Computed values

When Li5Mg3 (Cmmm, orthorhombic) is calculated with GGA-PBE, the volume of the unit cell is 323.0 Å³ and the number of atoms in the cell is 16.
When ZrRhZn2 (Fm-3m, cubic) is calculated with r²SCAN, the volume of the unit cell is 245.1 Å³ and the number of atoms in the cell is 16.